Computed values

Formula	Symmetry	Functional	Result
tetragonal NbPtSi2	#129	PET-OMat-S (machine-learned potential)	unit-cell volume (8 atoms) 124.4 Å³; volume per atom 15.56 Å³
hexagonal DyAlCO	#186	r2SCAN+rVV10	unit-cell volume 106.2 Å³; number of atoms in the cell 8
triclinic TlH3As4O12	#1	r²SCAN	unit cell volume 251.8 Å³; number of formula units Z 1; volume per atom 12.59 Å³
cubic Sr3Zn3Te2O12	#230	r2SCAN+rVV10	unit cell volume 2106 Å³; number of atoms in the cell 160
cubic strontium titanium oxide	-	PBE	unit cell volume (5 atoms) 61.22 Å³
trigonal MgGeSe2	#164	PBEsol	unit cell volume 85.94 Å³; number of atoms in the cell 4
WMoS4	P-6m2	PBE+D3(BJ)	volume of the unit cell 104.0 Å³; number of formula units Z 1
CrRh2	P63/mmc	MACE-MPA-0 (machine-learned potential)	unit cell volume (6 atoms) 81.53 Å³
hexagonal SiSn	#186	PBE	volume of the unit cell (4 atoms) 111.8 Å³
triclinic nickel(II) metavanadate (NiV2O6)	#2	r2SCAN+U	unit-cell volume (27 atoms) 293.5 Å³
monoclinic W2N3Br3	#6	rev-vdW-DF2	volume of the conventional unit cell (8 atoms) 153.6 Å³
monoclinic LaNI	#12	r²SCAN	cell volume 331.3 Å³; number of formula units Z 4